| crystal | symmetry | theory | energy above hull [meV/atom] | cohesive energy [eV/atom] | states at Fermi level [per eV per atom] | unenhanced Sommerfeld coefficient [mJ/(mol K²)] | density [g/cm³] | formation energy with spin-orbit coupling [eV/atom] |
|---|---|---|---|---|---|---|---|---|
| Sr3Pt2Al2 | Pbcm | r2SCAN meta-GGA | 44 | 4.20 | 0.50 | 8.26 | 6.47 | -0.761 |